Simulation summary

crystal  symmetry  method  result  measured
Hf2(CN2)N2  P-3m1  Boltzmann equation in the hybrid HSE06  off-diagonal fraction κOD/κL at room temperature from phonon Boltzmann transport at the HSE06 level 8.82 %; κph anisotropy ratio (max/min, 300 K, HSE06-BTE) 1.01; smallest eigenvalue of κ_lat (HSE06, phonon BTE, T = 300 K) 3.27 W/m·K; mean ratio of phonon linewidth to phonon frequency at room temperature from the Boltzmann equation with HSE06 force constants 4.34 %; average κL at room temperature (HSE06, BTE) 3.29 W/m·K; directionally averaged HSE06 κL at room temperature with 20 nm grains 2.13 W/m·K  -
Li3TmS3  R-3  Boltzmann equation in the hybrid HSE06  off-diagonal fraction κOD/κL at room temperature from phonon Boltzmann transport at the HSE06 level 6.00 %; lattice thermal conductivity anisotropy κ_max/κ_min at room temperature (HSE06) 1.13; HSE06 lattice thermal conductivity along the least conductive direction at room temperature 3.45 W/m·K; mode-averaged phonon linewidth normalized by frequency at room temperature with the HSE06 hybrid functional 2.0 %; average κL at room temperature (HSE06, BTE) 3.74 W/m·K  -
BaNi2(AsO4)2  R-3  Boltzmann equation in the hybrid HSE06  off-diagonal fraction κOD/κL at room temperature from phonon Boltzmann transport at the HSE06 level 13.50 %; mean ratio of phonon linewidth to phonon frequency at room temperature from the Boltzmann equation with HSE06 force constants 3.09 %  -
zircon-type lutetium vanadate  I4_1/amd  Boltzmann equation in the hybrid HSE06  off-diagonal fraction κOD/κL at room temperature from phonon Boltzmann transport at the HSE06 level 4.80 %; κph anisotropy ratio (max/min, 300 K, HSE06-BTE) 1.24; smallest eigenvalue of κ_lat (HSE06, phonon BTE, T = 300 K) 5.97 W/m·K; mean ratio of phonon linewidth to phonon frequency at room temperature from the Boltzmann equation with HSE06 force constants 2.27 %; orientation-averaged phonon thermal conductivity at room temperature calculated with the HSE06 hybrid functional 6.44 W/m·K  thermal conductivity 8 W/(m K) (single crystal, along c, undoped, approximate literature average)